Simulation summary

- Se1 Te1 [P1, #1], temperature: 600 K: r2SCAN+rVV10 100 × F_cubic/F_harmonic at classical thermal displacements 29, percentage share of four-phonon interactions in the scattering of heat-conducting phonons 12, coherence contribution to lattice thermal conductivity in percent 13
- Cu2 In2 S6 Si1 [Cc, #9], temperature: 300 K: r²SCAN 100 × F_cubic/F_harmonic at classical thermal displacements 19, percentage share of four-phonon interactions in the scattering of heat-conducting phonons 14, coherence contribution to lattice thermal conductivity in percent 17
- F1 O1 Y1 [Pnma, #62], temperature: 600 K: r²SCAN 100 × F_cubic/F_harmonic at classical thermal displacements 20, percentage share of four-phonon interactions in the scattering of heat-conducting phonons 10, coherence contribution to lattice thermal conductivity in percent 17
- Ca2MgF6 [P42/mnm], at 300 K: r²SCAN 100 × F_cubic/F_harmonic at classical thermal displacements 21, percentage share of four-phonon interactions in the scattering of heat-conducting phonons 13, coherence contribution to lattice thermal conductivity in percent 14
- As5 Co5 V4 [I-4, #82], temperature: 600 K: r²SCAN 100 × F_cubic/F_harmonic at classical thermal displacements 18, percentage share of four-phonon interactions in the scattering of heat-conducting phonons 4, coherence contribution to lattice thermal conductivity in percent 3
- MnV2Se4 [C2/m], at 300 K: r²SCAN 100 × F_cubic/F_harmonic at classical thermal displacements 18, percentage share of four-phonon interactions in the scattering of heat-conducting phonons 6, coherence contribution to lattice thermal conductivity in percent 3
- Ca3 Cu2 P4 Zn2 [P-3m1, #164], temperature: 300 K: r²SCAN 100 × F_cubic/F_harmonic at classical thermal displacements 21, percentage share of four-phonon interactions in the scattering of heat-conducting phonons 6, coherence contribution to lattice thermal conductivity in percent 3
- Ge1 K4 O4 [P-1, #2], temperature: 300 K: r²SCAN 100 × F_cubic/F_harmonic at classical thermal displacements 20, percentage share of four-phonon interactions in the scattering of heat-conducting phonons 17, coherence contribution to lattice thermal conductivity in percent 38
- Ba1 Hf1 O8 P2 [P-3, #147], temperature: 300 K: r²SCAN 100 × F_cubic/F_harmonic at classical thermal displacements 13
- famatinite Cu3SbS4 [I-42m], at 300 K: r²SCAN 100 × F_cubic/F_harmonic at classical thermal displacements 25, percentage share of four-phonon interactions in the scattering of heat-conducting phonons 20, coherence contribution to lattice thermal conductivity in percent 3
- Cu1 Pt7 [Fm-3m, #225], temperature: 600 K: r²SCAN 100 × F_cubic/F_harmonic at classical thermal displacements 21, percentage share of four-phonon interactions in the scattering of heat-conducting phonons 13
- Ba1 F6 Mg2 [P4/mmm, #123], temperature: 300 K: r²SCAN 100 × F_cubic/F_harmonic at classical thermal displacements 17, percentage share of four-phonon interactions in the scattering of heat-conducting phonons 17, coherence contribution to lattice thermal conductivity in percent 12
- stannite-type Cu2CdSnSe4, temperature: 300 K: r²SCAN 100 × F_cubic/F_harmonic at classical thermal displacements 23, percentage share of four-phonon interactions in the scattering of heat-conducting phonons 22, coherence contribution to lattice thermal conductivity in percent 2
- As4 Ba4 Zr1 [P42/nmc, #137], temperature: 300 K: r2SCAN+rVV10 100 × F_cubic/F_harmonic at classical thermal displacements 19, percentage share of four-phonon interactions in the scattering of heat-conducting phonons 7, coherence contribution to lattice thermal conductivity in percent 11
- tetragonal Fe3B [I-4, #82], temperature: 600 K: r²SCAN 100 × F_cubic/F_harmonic at classical thermal displacements 20, percentage share of four-phonon interactions in the scattering of heat-conducting phonons 8, coherence contribution to lattice thermal conductivity in percent 10
- MnGaTaO6 [P42nm], at 300 K: r2SCAN+U 100 × F_cubic/F_harmonic at classical thermal displacements 13, percentage share of four-phonon interactions in the scattering of heat-conducting phonons 4, coherence contribution to lattice thermal conductivity in percent 4